Simulation summary

DFT (r2SCAN) gives Li3EuMnN3 (space group R-3) a distance to the convex hull of 0.0 meV per atom, a cohesion energy of 3.86 eV/atom and a theoretical density of 4.99 g/cc. DFT (r2SCAN) predicts that Mg4Ni5Sn6 (space group R3m) has a CIELAB lightness L* of 77, a colour parameter a* of -1, a yellowness (b*) of 4 and a colour coordinate C* (CIELAB) of 4.